Simulation summary

Formula & Symmetry & Method & Interband contribution to ε$_2$ at 3 eV & Interband contribution to ε$_2$ at 5 eV \\
\hline
CaY$_2$GaN & #123 & DFT-r2SCAN & 12 & 7.0 \\